DFT results

Within PBEsol, rock-salt NdSe in Fm-3m is found to have an electrical resistivity of a square nanowire 8 nm wide at 300 K of 34.6 μΩ·cm. Within LDA, B2PN in Amm2 is found to have a largest normal-mode wavenumber at the simulation cell's Brillouin-zone center of 1278 cm⁻¹. Within strained cells' levels (r²SCAN, without spin-orbit coupling), LuBiTe₃ in R3m is found to have a hole deformation potential of 3.8 eV. C₄H₁₀CuIN₂ in C2/m was studied in r²SCAN+rVV10, where its electron effective mass equals 0.65 mₑ.